Q: What does r2SCAN+SOC give for Ni₃CoSe₂S₂ in Cmm2?
A: The orbital magnetic moment of sulfur with spins along the b axis is 0.001 Bohr magnetons.

Task: estimate the r2SCAN+SOC result for AuCrSnSe3 in Cmcm.
Answer: orbital magnetic moment of chromium with spins along the b axis -0.011 Bohr magnetons

Task: estimate the r2SCAN+SOC result for HfFeCoB₂ in I4̄m2.
Answer: Co orbital moment for magnetization along the c axis 0.025 Bohr magnetons, Fe orbital moment for magnetization along the a axis 0.063 Bohr magnetons and Co orbital moment for magnetization along the a axis 0.049 Bohr magnetons

Task: estimate the r2SCAN+SOC result for Fe2IrGa in P4/mmm.
Answer: Ir orbital moment for magnetization along the c axis 0.081 Bohr magnetons and Ga orbital moment for magnetization along the c axis 0.003 Bohr magnetons

Q: What does r2SCAN+SOC give for CrMoO₃ in R3̄?
A: The Cr orbital moment for magnetization along the c axis is -0.022 Bohr magnetons, the Mo orbital moment for magnetization along the c axis is -0.047 Bohr magnetons, the Cr orbital moment for magnetization along the a axis is -0.021 Bohr magnetons and the Mo orbital moment for magnetization along the a axis is -0.046 Bohr magnetons.

Task: estimate the r2SCAN+SOC result for Hf₂Co₇ in Fmmm.
Answer: Hf orbital moment for magnetization along the c axis -0.020 Bohr magnetons

Q: What does r2SCAN+SOC give for Hf₂VNi in P4/mmm?
A: The V orbital moment for magnetization along the c axis is -0.097 Bohr magnetons, the V orbital moment for magnetization along the a axis is -0.101 Bohr magnetons and the Ni orbital moment for magnetization along the a axis is 0.022 Bohr magnetons.

Task: estimate the r2SCAN+SOC result for Sr₃GeN in Pm3̄m.
Answer: Ge orbital moment for magnetization along the a axis 0.008 Bohr magnetons

Task: estimate the r2SCAN+SOC result for VZn₅ in Cmmm.
Answer: orbital magnetic moment of vanadium with spins along the b axis -0.034 Bohr magnetons and V orbital moment for magnetization along the c axis -0.030 Bohr magnetons

Q: What does r2SCAN+SOC give for V₆FeCo in Pm3̄?
A: The Fe orbital moment for magnetization along the a axis is 0.026 Bohr magnetons.

Task: estimate the r2SCAN+SOC result for Sc₂FePt₉ in P4/mmm.
Answer: Sc orbital moment for magnetization along the c axis -0.001 Bohr magnetons and Sc orbital moment for magnetization along the a axis -0.002 Bohr magnetons

Task: estimate the r2SCAN+SOC result for HfNbMnFe in P4mm.
Answer: Nb orbital moment for magnetization along the c axis -0.002 Bohr magnetons and Nb orbital moment for magnetization along the a axis -0.004 Bohr magnetons